Pt3ReDy2Si4 [P-4m2] was studied in HSE06 hybrid DFT, where its magnetic moment equals 1.01 μB/atom.
Fe2RbBr8 [C2/m] was studied in r²SCAN+U+rVV10, where its magnetic moment equals 0.00 μB/atom.
Within MS-B86bl, a (100)-oriented slab of CrNa3O4 (approximately 10 Å thick, indexed in the ordered unit cell, with S on the outermost O sites) is found to have a magnetic moment of 0.12 μB/atom.
Within r2SCAN meta-GGA, GaRhV2 [Pmmn] is found to have a magnetic moment of 0.00 μB/atom.
Within OFR2, Ni2PtFe [I-4m2] is found to have a magnetic moment of 1.15 μB/atom.
CoCsO2 [Fd-3m] was studied in HLE17, where its magnetic moment equals 1.00 μB/atom.
BiKTe2 [Fd-3m] was studied in r2SCAN meta-GGA, where its magnetic moment equals 0.00 μB/atom.
Within optPBE-vdW, the (110) surface of CrMn2Co [P4/mmm] (8.1 Å film) (remark: doubtful) is found to have a magnetic moment of 1.18 μB/atom.
Sn2CdBeAs4 [I-4] was studied in r²SCAN+rVV10, where its magnetic moment equals 0.00 μB/atom.
MnMgTe4 [P2_1/c] was studied in r²SCAN+rVV10, where its magnetic moment equals 0.00 μB/atom.
VFeTe4 [C2/m] was studied in r²SCAN+rVV10, where its magnetic moment equals 0.00 μB/atom.
Cs4TlCe3Se8 [R-3m] was studied in r²SCAN+rVV10, where its magnetic moment equals 0.14 μB/atom.
Ga10Fe5Ge [P2/m] was studied in r2SCAN meta-GGA, where its magnetic moment equals 0.00 μB/atom.
Within r²SCAN+rVV10, UCe2Rb2S6 [C2/m] is found to have a magnetic moment of 0.00 μB/atom.
PbCdNiF6 [P-31c] was studied in r²SCAN+U, where its magnetic moment equals 0.00 μB/atom.
Within HSE06 hybrid DFT, ZrTh3C4 [R-3m] is found to have a magnetic moment of 0.00 μB/atom.